Calculated properties

In3GaN2As2 (Pmm2); OFR2; unit cell volume 159.0 Å³; number of atoms in the cell 8
Na3LiC2O6 (Cm); MACE-MPA-0+D3(BJ) (machine-learned potential); unit cell volume 275.6 Å³; number of formula units Z 2; volume per atom 11.48 Å³
CoNi3 (P63/mmc); PET-OMat-S (machine-learned potential); unit cell volume 86.52 Å³; number of atoms in the cell 8
CaW2B6 (Immm); r²SCAN; unit cell volume 187.0 Å³; number of formula units Z 2
Ga2AlInP4 (Amm2); GGA-PBEsol; unit cell volume 343.4 Å³; number of atoms in the cell 16
AlPO4 (Imm2); GGA-PBE; unit cell volume 732.2 Å³; number of atoms in the cell 36; volume per atom 20.34 Å³
CaCu5-type YNi5; GGA-PBE; unit cell volume 81.90 Å³; number of atoms in the cell 6; volume per atom 13.65 Å³
PtTe (R-3m); MACE-MPA-0 (machine-learned potential); unit cell volume (hexagonal axes) 289.1 Å³; number of atoms in the cell 12
V5O12 (Pmmn); r²SCAN; unit cell volume 423.3 Å³; number of formula units Z 2
Cs2GeCl6 (Fm-3m); r²SCAN+rVV10; unit cell volume 1043 Å³; number of atoms in the cell 36; volume per atom 28.98 Å³
MgPd5P (P4/mmm); LAK; unit cell volume (Z = 1) 112.4 Å³; volume per atom 16.06 Å³
CrPt2Pd (P4/mmm); r²SCAN; unit cell volume 58.93 Å³; number of formula units Z 1
R-Nb2O5 (C2/m); PBE+D3(BJ); unit cell volume 197.1 Å³; number of formula units Z 2; volume per atom 14.08 Å³
BaZrCu (P4/nmm); GGA-PBEsol; unit cell volume (Z = 2) 157.6 Å³
Ga2Si2O7 (C2/c); r²SCAN; unit cell volume 485.3 Å³; number of atoms in the cell 44
K3BiSe4 (Pnma); r²SCAN; unit cell volume 1133 Å³; number of atoms in the cell 32
Mg3Pt2ZnGa3 (P-62m); PET-MAD-S 1.6 (machine-learned potential); unit cell volume 145.9 Å³; number of formula units Z 1
AsSe2 (C2); r²SCAN+rVV10; unit cell volume 635.5 Å³; number of formula units Z 8
CaCeV2O8 (I-4m2); r²SCAN; unit cell volume 329.0 Å³; number of atoms in the cell 24; volume per atom 13.71 Å³
Sr2ScAlO6 (Fm-3m); PET-OMAD-S (machine-learned potential); unit cell volume 483.2 Å³; number of formula units Z 4
rhombohedral perovskite BiAlO3; SevenNet-0 (machine-learned potential); unit cell volume (hexagonal axes) 340.2 Å³; number of atoms in the cell 30; volume per atom 11.34 Å³
NbO2 (Pa-3); r²SCAN; unit cell volume (Z = 4) 129.1 Å³
MgLa2O4 (Cmce); HSE; unit cell volume (Z = 4) 382.7 Å³; volume per atom 13.67 Å³
K3SbS4 (Cmc21); revPBE; unit cell volume (Z = 4) 1063 Å³